DFT results

Calculations on LiBaBi (P4/nmm) with DFT (PBEsol) yield a conventional cell volume (Z = 2) of 188.9 Å³ and a volume per atom of 31.48 Å³. With DFT (r2SCAN), we obtain for Rb3Be2PaO6 (P-3m1) a unit cell volume of 206.2 Å³ and a number of atoms in the cell of 12. Calculations on Hf6Fe5Cu (Immm, orthorhombic) with DFT (r2SCAN) yield a unit cell volume (24 atoms) of 376.3 Å³. Calculations on Cs3Ta2As4O12Cl (P-3, trigonal) with DFT (r2SCAN) yield a unit-cell volume of 456.9 Å³ and a number of atoms in the cell of 22. Calculations on Zr2CrN (P63/mmc, hexagonal) with DFT (r2SCAN) (remark: not the ground state) yield a unit cell volume of 129.5 Å³ and a number of formula units Z of 2. With MACE-MPA-0 (machine-learned potential), we obtain for Mn2Fe3PdNi4 (P4mm, tetragonal) a unit-cell volume (10 atoms) of 122.9 Å³ and a volume per atom of 12.29 Å³. Calculations on Be2B6O11 (P1, triclinic) with DFT (r2SCAN) yield a volume of the unit cell (304 atoms) of 2158 Å³. With MACE-MPA-0 (machine-learned potential), we obtain for CoIn2 (Fddd, orthorhombic) a unit cell volume of 884.7 Å³, a number of atoms in the cell of 48 and a volume per atom of 18.43 Å³. Calculations on Cs2TiWN4 (I-4) with WC yield a unit cell volume (16 atoms) of 316.0 Å³ and a volume per atom of 19.75 Å³. With GFN1-xTB (tight binding), we obtain for Sn6GeSi5 (P3m1, trigonal) a unit cell volume of 331.3 Å³ and a number of atoms in the cell of 12. Calculations on B2 LuAu (Pm-3m, cubic) with PET-MAD-S 1.6 (machine-learned potential) yield a unit cell volume (2 atoms) of 42.63 Å³. Calculations on MoRu3 (Pmm2) with DFT (r2SCAN) yield a volume of the unit cell of 56.18 Å³ and a number of atoms in the cell of 4.